{"formula": "CuCrS2", "sg": "P3m1", "xc": "r2SCAN meta-GGA", "⟨V_Bader⟩(Cu) [Å³]": 13.2, "⟨V_Bader⟩(Cr) [Å³]": 9.8, "⟨V_Bader⟩(S) [Å³]": 21.2}
{"formula": "MgMn4S8", "sg": "R-3m, no. 166", "xc": "r2SCAN meta-GGA", "⟨V_Bader⟩(Mg) [Å³]": 5.2, "⟨V_Bader⟩(Mn) [Å³]": 9.7, "⟨V_Bader⟩(S) [Å³]": 25.8}